Calculations on Fe4 Ga3 Ti1 (space group Pmmm, orthorhombic) with r2SCAN yield a mean Bader basin volume (Ti) of 10.1 Å³, a mean Bader basin volume (Fe) of 13.2 Å³ and a mean Bader basin volume (Ga) of 14.6 Å³.

With r2SCAN, we obtain for Ca2 Cu3 Ge4 Zn1 (space group P-4m2, tetragonal) a mean Bader basin volume (Ca) of 13.7 Å³, a mean Bader basin volume (Cu) of 16.0 Å³, a mean Bader basin volume (Zn) of 15.3 Å³ and a mean Bader basin volume (Ge) of 21.3 Å³.